Cl8Cu2KMn (space group P-1, No. 2) | r2SCAN+U+rVV10 | conduction-band effective mass at 11° from [1−10] 1.4 m_0 | conduction-band effective mass at 8° from [11−1] 4.7 m_0 | conduction-band effective mass at 13° from [111] 26 m_0
BiF5 (space group C2/c, No. 15) | r2SCAN+rVV10 | me* (⊥ ab) 0.92 m_0 | electron effective mass me* along the b direction 1.0 m_0 | electron effective mass along the a axis 1.1 m_0